DFT-r2SCAN predicts that Ba2Tl3Sn in P3m1 has a density of 7.67 g/cm3, an energy above the lowest-energy combination of other phases of 31 meV atom⁻¹, a cohesive energy (E<sub>coh</sub>) of 2.80 eV atom⁻¹ and a N(E<sub>F</sub>) of 0.60 per eV per atom.